[r2SCAN+rVV10 with HSE06 band edges] CuC2N3 (No. 63), interstitial Li (remark: further charges may be stable): unpaired electron count at charge +1 = 0.00, unpaired electron count at charge 0 = 1
[r2SCAN with HSE06 band edges] 24R-SiC (No. 160), Al at the C position, 3a position with (x, y, z) = (0, 0, 0.24) (remark: further charges may be stable): unpaired electron count at charge +3 = 0.00, unpaired electron count at charge 0 = 1, unpaired electron count at charge -1 = 0.00
[r2SCAN with HSE06 band edges] BeSiAsP (Cc), Si on Be's site (remark: further charges may be stable): unpaired electron count at charge +2 = 0.00, unpaired electron count at charge +1 = 1, unpaired electron count at charge 0 = 0.00
[r2SCAN with HSE06 band edges] diopside (CaMgSi2O6), Mg monovacancy (remark: further charges may be stable): unpaired electron count at charge +2 = 0.00, unpaired electron count at charge -1 = 1, unpaired electron count at charge -2 = 0.00